FePaMoO6 in P-31c by HSE06 hybrid DFT -> max abs(m) in Fe atomic spheres 4.06 Bohr magnetons, max abs(m) in Mo atomic spheres 0.95 Bohr magnetons
K3NaFe2O8 in P-3m1 by HSE06 hybrid DFT -> max abs(m) in Fe atomic spheres 1.44 Bohr magnetons
CuZnGe₂O₆ in #15 by HSE06 hybrid DFT -> max abs(m) in Cu atomic spheres 0.78 Bohr magnetons
V₃Br₇Cl in #156 by HSE06 hybrid DFT -> max abs(m) in V atomic spheres 2.46 Bohr magnetons
SrLa2Mn3O9 in P-3c1 by HSE06 hybrid DFT -> max abs(m) in Mn atomic spheres 3.30 Bohr magnetons
Pb₂Mn₃(HPO₄)₂(PO₄)₂ in #14 by HSE06 hybrid DFT -> max abs(m) in Mn atomic spheres 4.29 Bohr magnetons
BaCo(PO₄)F in #19 by HSE06 hybrid DFT -> max abs(m) in Co atomic spheres 2.60 Bohr magnetons
RuSbO₄ in #14 by HSE06 hybrid DFT -> max abs(m) in Ru atomic spheres 0.63 Bohr magnetons
barium lanthanum tungsten oxide (Ba₂LaWO₆) in #14 by HSE06 hybrid DFT -> max abs(m) in W atomic spheres 0.41 Bohr magnetons
Ca3Ni3PdO8 in R-3m by HSE06 hybrid DFT -> max abs(m) in Ni atomic spheres 1.72 Bohr magnetons, max abs(m) in O atomic spheres 0.13 Bohr magnetons
thallium bismuth nickel oxide (TlBi₂NiO₆) in #146 by HSE06 hybrid DFT -> max abs(m) in Ni atomic spheres 1.75 Bohr magnetons, max abs(m) in O atomic spheres 0.20 Bohr magnetons, max abs(m) in Bi atomic spheres 0.10 Bohr magnetons
rubidium cerium niobium oxide (Rb₃CeNb₂O₈) in #164 by HSE06 hybrid DFT -> max abs(m) in Ce atomic spheres 0.94 Bohr magnetons